DFT results

- Au₂Al₂SeS₃ [C2]: DFT-r2SCAN energy above the convex hull 116 meV atom⁻¹, E_coh 3.88 eV atom⁻¹, D_calc 5.91 g/cc, SOC-corrected formation energy -0.686 eV atom⁻¹
- CaNi₃B₂ [P6/mmm]: DFT-r2SCAN spectral width of the hyperbolic regime 0.00 eV, interband ε_2 averaged over 800–2500 nm 32
- Ba2Y2O5 [C2/m], Ba on Y's site: DD-RSH-CAM (remark: further charges may be stable) ε(0/-1) − E_v 2.13 eV, E_c − ε(0/-1) 3.58 eV
- CrMn6Al5 [Cmmm]: DFT-r2SCAN mean atoms-in-molecules (AIM) charge on Cr 0.16 e, mean atoms-in-molecules (AIM) charge on Mn -0.49 e, mean atoms-in-molecules (AIM) charge on Al 0.56 e
- BeCdZn₂S₄ [R3m]: DFT-HSE06 theoretical band gap E_g 2.87 eV
- K3Ba2NpO6 [C2/m]: r²SCAN+U modulus of the Np atomic spin moment with SO coupling 1.73 Bohr magnetons, total spin moment (SOC included) 1.88 μB per formula unit
- TiAl(101) on Ta2O5(111) (B-type pentoxide structure): r²SCAN+rVV10 (remark: this method failed its lab check) reversible work per unit area to separate the interface into two free surfaces 1.68 J m-2, work of adhesion (limited to the metal's work of cohesion) 1.68 J m-2, wetting angle θ 100 deg
- Pb2PoS [R-3m]: r²SCAN+rVV10 mean Pb Bader volume 26.7 Å3, mean Po Bader volume 41.5 Å3, mean S Bader volume 28.8 Å3
- Mg₄Te₃S [Pmn2₁], V_Te, site 2a at 0 0.16 0.61: DFT-HSE06 ε(+2/0) − E_v 1.98 eV, E_c − ε(+2/0) 1.35 eV, ε(0/-1) − E_v 2.99 eV, E_c − ε(0/-1) 0.35 eV
- TaON [C2/m], electrons: HSE06 + SOC thermoelectric power at 600 K and a carrier density of 1e+18 cm⁻³ -690 μV K⁻¹, thermoelectric power at 600 K and a carrier density of 1e+19 cm⁻³ -492 μV K⁻¹, thermoelectric power at 600 K and a carrier density of 1e+20 cm⁻³ -296 μV K⁻¹, thermoelectric power at 600 K and a carrier density of 1e+21 cm⁻³ -118 μV K⁻¹
- Li₂MgTiO₄ [Pmn2₁]: DFT-HSE06 theoretical min. direct gap 6.89 eV
- BaSc₄Si₅O₁₇ [P2₁/m], (010) surface plane, terminated by a half layer of O over ScO, from the bulk band edges: DFT-r2SCAN E_vac − E_VBM 7.94 eV
- Ru₃Tl/Al₂O₃ stack: r²SCAN with HSE06 band edges (remark: a learned potential made the glass; doubtful) p-type Schottky barrier height 4.224 eV
- C₁₂H₁₂N₁₀NiO₄S₂ [P-1]: r²SCAN+rVV10 24 component of the elastic stiffness tensor in Voigt notation 1.8 GPa, 25 component of the elastic stiffness tensor in Voigt notation 7.6 GPa, 26 component of the elastic stiffness tensor in Voigt notation 9.5 GPa, 34 component of the elastic stiffness tensor in Voigt notation 4.5 GPa, 35 component of the elastic stiffness tensor in Voigt notation 7.1 GPa, 36 component of the elastic stiffness tensor in Voigt notation 3.1 GPa
- Ga₃AlPAs₃ [Amm2], -0.75% biaxial strain in the (001) plane: PET-OMAD-S+D3(BJ) (machine-learned potential) lowest optical phonon frequency at Γ (imaginary shown as negative) 49.93 cm⁻¹
- BaPtF₆ [R-3m], electron carriers: r²SCAN + SOC peak thermoelectric power factor per relaxation time at room temperature 34 ×10¹⁰ W/(m K² s), peak thermoelectric power factor per relaxation time at 600 K 47 ×10¹⁰ W/(m K² s), peak thermoelectric power factor per relaxation time at 900 K 47 ×10¹⁰ W/(m K² s)
- Pb₂MgO₅ [Cmcm], Ga_Pb: r²SCAN, against HSE06's band edges E_C − E_D 0.42 eV, defect acceptor level above the valence band edge 1.10 eV, deepest defect level measured from the nearest band edge 0.42 eV
- CuSnSb2 [I-42d]: r²SCAN+rVV10 σ_abs/V for a small spherical nanoparticle in water at λ = 400–700 nm 14 μm²/μm³, σ_abs/V for a small spherical nanoparticle in water at λ = 700–1350 nm 11 μm²/μm³
- CaMgSi [Pnma], electron carriers: r²SCAN + SOC (remark: The undoped crystal's own electrons and holes change the coefficient by 10 μV/K or more up to 10¹⁸ per cm³ at 300 K, up to 10²⁰ at 600 K and up to 10²⁰ at 900 K, and the second set's often at heavier doping and lower temperature too. Those values hang on the gap, and on giving electrons and holes the same relaxation time. r2SCAN usually makes a gap too narrow. HSE06 gives these bands a gap of 0.29 eV) thermoelectric power at 600 K and a carrier density of 1e+18 cm⁻³ -36 μV K⁻¹, thermoelectric power at 600 K and a carrier density of 1e+19 cm⁻³ -134 μV K⁻¹, thermoelectric power at 600 K and a carrier density of 1e+20 cm⁻³ -234 μV K⁻¹, thermoelectric power at 600 K and a carrier density of 1e+21 cm⁻³ -95 μV K⁻¹
- ScAgSn2 [P4/mmm]: DFT-r2SCAN reflectance at a wavelength of 450 nm 56 %, reflectance at a wavelength of 550 nm 64 %, reflectance at a wavelength of 633 nm 64 %, reflectance at a wavelength of 650 nm 63 %
- HfN [P6₃/mmc]: DFT-r2SCAN wavelength at the reflectance minimum 520 nm, dip reflectivity R_dip 27 %
- Ti3VSn2N2 [P3m1], 119Sn Mössbauer spectrum: DFT-r2SCAN mean isomer shift δ with respect to CaSnO₃ or SnO₂ 2.02 mm/s
- Mg₂CdZnSe₄ [R3m]: MACE-MPA-0 (machine-learned potential) ΔH_f -0.84 eV atom⁻¹
- a-Zn₀.₇₉W₀.₁₆Hf₀.₀₅Ox: DFT-r2SCAN (remark: a learned potential made the glass) ε(0) 15.6